At the MACE-MPA-0 (machine-learned potential) level, InSb shows a cell volume V of 289.0 Å³, a number of formula units Z of 4 and a volume per atom of 36.12 Å³. At the rev-vdW-DF2 level, brucite (Mg(OH)2) shows a unit cell volume of 40.60 Å³ and a number of formula units Z of 1. According to r2SCAN+rVV10, NiRhSb6 (C2/m, #12) has a cell volume of 783.0 Å³ and a number of formula units Z of 4. At the DFT (PBEsol) level, cubic GeTe (Fm-3m) shows a unit-cell volume (8 atoms) of 204.6 Å³. At the r2SCAN+U level, GaCrO3 (C2/m, #12) shows a volume of the conventional unit cell of 211.6 Å³ and a number of formula units Z of 4. At the PW91 level, W2SiGe (Pmm2) shows a cell volume V of 63.31 Å³ and a number of atoms in the cell of 4. According to DFT (PBEsol), Cs2TaOBr4Cl (I4mm) has a volume of the unit cell of 581.6 Å³, a number of atoms in the cell of 18 and a volume per atom of 32.31 Å³. According to DFT (PBE), B2 AuY (Pm-3m, #221) has a volume of the unit cell (Z = 1) of 46.71 Å³.